DFT results

- LaZnFeTiO6 (space group Pc): r2SCAN+U second-order elastic constant C11 282 GPa, second-order elastic constant C12 95.2 GPa, second-order elastic constant C13 127 GPa, second-order elastic constant C22 124 GPa, second-order elastic constant C23 133 GPa, second-order elastic constant C33 271 GPa
- Ca₂GaGe₄Rh₃ (space group P-4m2, tetragonal): r2SCAN absolute value of the nuclear quadrupole coupling constant of gallium 8.26 MHz, highest Ga NQR frequency 4.13 MHz
- CoMgZr (space group Cmcm, orthorhombic): r2SCAN absolute value of the nuclear quadrupole coupling constant of zirconium 16.0 MHz, highest Zr NQR frequency 4.69 MHz, electric field gradient V_zz at Co 5.80 ×10²¹ V/m², asymmetry parameter η of the Co EFG tensor 0.35, absolute value of the nuclear quadrupole coupling constant of cobalt 58.9 MHz, highest Co NQR frequency 12.5 MHz
- Ag₂Se₂Sr (space group P-3m1, trigonal), hole carriers: HSE06 + spin-orbit coupling peak τ-scaled power factor σS²/τ at 300 K 8.1 ×10¹⁰ W/(m K² s), peak τ-scaled power factor σS²/τ at 600 K 27 ×10¹⁰ W/(m K² s), peak τ-scaled power factor σS²/τ at 900 K 52 ×10¹⁰ W/(m K² s)
- CaH₄Zn (space group Cmcm, orthorhombic): r2SCAN electron band mass 0.58 m₀
- GaAl3PBi3 (space group Cm): r2SCAN min. optical phonon freq. at Γ (imag. as negative) 36.39 1/cm
- Cr₄MoW₅ (space group P4/mmm, tetragonal): r2SCAN (remark: metallic, and in good metals electrons carry most of the heat) ratio of bulk to shear moduli (K/G) 2.10, v_l 5.75 km/s, transverse wave speed c_T 3.10 km/s, average speed of sound 3.46 km/s, Debye characteristic temperature 427 K, theoretical minimum κ_L 1.1 W/mK
- F₂OSi (space group Pnna, orthorhombic), conduction-band electrons: HSE06 + spin-orbit coupling peak τ-scaled power factor σS²/τ at 300 K 3.2 ×10¹⁰ W/(m K² s), peak τ-scaled power factor σS²/τ at 600 K 9.7 ×10¹⁰ W/(m K² s), peak τ-scaled power factor σS²/τ at 900 K 17 ×10¹⁰ W/(m K² s)
- N₃NbTa₂ (space group Ima2, orthorhombic): PBEsol min. optical phonon freq. at Γ (imag. as negative) 151.3 1/cm, e-ph coupling constant 0.119, electron mean free path at 300 K 31.09 nm
- O₅Sn₃Ti (space group P2₁/c, monoclinic): r2SCAN+rVV10 formation energy from the elements -2.05 eV atom⁻¹
- AgBiTi₆ (space group Amm2, orthorhombic): r2SCAN second-order elastic constant C44 42.7 GPa, second-order elastic constant C55 25.2 GPa, second-order elastic constant C66 43.6 GPa
- Ca₂SrTe₃ (space group Immm, orthorhombic): r2SCAN+rVV10 with HSE06 band edges (remark: only lower bounds) p-type Fermi-level pinning energy relative to the valence band maximum -0.50 eV, depth of the n-type pinning level below E_C -1.12 eV
- Sr8Cr3N8 (space group C2/m): HSE06 theoretical minimum direct energy gap 0.54 eV
- CdGeN₂ (cadmium germanium nitride) (space group I-42d, tetragonal), nitrogen-site carbon (C_N): r2SCAN with HSE06 band edges PL band width W(300 K) for hole capture by the -1 state 0.37 eV
- Ta2Cr (space group I4/mmm), (001) surface, 19.3 Å film: PBEsol surface energy γ 2.80 J/m2
- BiLaO₄ (space group C2/c, monoclinic), oxygen vacancy (V_O), at (0.16, 0.29, 0.66), Wyckoff 8f, μ_i from equilibrium with the crystal's decomposition phases: r2SCAN with HSE06 band edges (remark: further charges may be stable) formation energy for E_F in the middle of the band gap 0.71 eV
- AlCoGa₄ (space group I4/mcm, tetragonal), neutral aluminum on the cobalt site (Al_Co), 24-atom host supercell, chemical potentials taken from the elemental phases: r2SCAN formation enthalpy 1.92 eV
- spinel cadmium selenochromite (space group Fd-3m, cubic): HSE06+D3 (remark: D3 may have made this false) formation energy from the elements -0.94 eV atom⁻¹
- SrCu3Al2 (space group P6/mmm): PBEsol N(E) within ~0.2 eV of E_F 0.526 states/eV per atom, modulus of rigidity (Hill average) 31.43 GPa, aggregate Young's modulus Y (VRH) 83.69 GPa, C11 98.91 GPa, C12 64.89 GPa, C13 70.03 GPa
- Cs₂Mo₄O₁₃ (dicesium tetramolybdate) (space group P-1, triclinic): r2SCAN E_above_hull 3 meV atom⁻¹, cohesive energy of the solid 5.39 eV atom⁻¹, mass density 4.37 g/cm3
- Ba₂Cu₂F₁₂Rh (space group P-1, triclinic): r2SCAN second-order elastic constant C24 6.6 GPa, second-order elastic constant C25 0.6 GPa, second-order elastic constant C26 -6.9 GPa, second-order elastic constant C34 -0.5 GPa, second-order elastic constant C35 2.3 GPa, second-order elastic constant C36 -4.6 GPa
- Ge₂Rh₄Si₂Zr₃ (space group Immm, orthorhombic): r2SCAN average Bader charge of Zr 1.66 e, average Bader charge of Rh -0.97 e, average Bader charge of Ge -0.89 e, average Bader charge of Si 0.34 e
- CuLa₂NP (space group P2₁/m, monoclinic): r2SCAN bare plasma frequency ω_pl 2.31 eV, square root of the mean-square Fermi velocity 3.09 ×10⁵ m/s, resistivity–mean free path product (ρλ) 29.9 ×10⁻¹⁶ Ω m², lowest plasma frequency ω_p 1.58 eV, ω_p,max 2.83 eV, ρλ along the most favorable axis 21.5 ×10⁻¹⁶ Ω m²
- CuGaSeS (space group Cc): HSE06 + spin-orbit coupling relaxation-time-normalized electrical conductivity of the undoped crystal at 900 K 0.00010 ×10¹⁸ per Ω m s
- Ge₃Ir₆SiSr (space group P-6m2, hexagonal): r2SCAN theoretical electronic band gap 0.00 eV
- Ag₆AtCl₅ (space group C2/m, monoclinic): r2SCAN shifted to the HSE06 gap theoretical energy difference ΔE (absorption onset minus band gap) 1.33 eV, energy at which direct absorption first reaches 10 per micrometre 4.05 eV, direct absorption coefficient at 589 nm 0.20 per μm, theoretical maximum power conversion efficiency of a 0.5 μm thick solar cell from direct absorption 7.6 %
- Ge₄LaPd₆ (space group P-6m2, hexagonal): r2SCAN electric field gradient V_zz at La -4.54 ×10²¹ V/m², asymmetry parameter η of the La EFG tensor 0.00, absolute value of the nuclear quadrupole coupling constant of lanthanum 22.6 MHz, highest La NQR frequency 4.84 MHz
- AmCl₄Li (space group I4₁/a, tetragonal): r2SCAN Am magnetic moment 5.82 μ_B
- AuCu₂Zn₂ (space group C2/m, monoclinic): r2SCAN copper 3d occupation number per atom 9.8, mean energy of the filled copper 3d states measured from the Fermi level -3.05 eV, gold 5d occupation number per atom 9.8, mean energy of the filled gold 5d states measured from the Fermi level -5.35 eV, zinc 3d occupation number per atom 10, mean energy of the filled zinc 3d states measured from the Fermi level -7.78 eV
- CuF₇KZr (space group Cmcm, orthorhombic): HSE06 theoretical minimum direct energy gap 5.03 eV
- I₆O₁₈TiTl₂ (space group R-3, rhombohedral): r2SCAN average on-site harmonic force constant for thallium 27 N/m, average on-site harmonic force constant for titanium 305 N/m, average on-site harmonic force constant for iodine 573 N/m, average on-site harmonic force constant for oxygen 206 N/m
- Fe₈ScY₃ (space group R3m, rhombohedral): r2SCAN average Bader charge of Y 1.39 e, average Bader charge of Sc 1.40 e, average Bader charge of Fe -0.70 e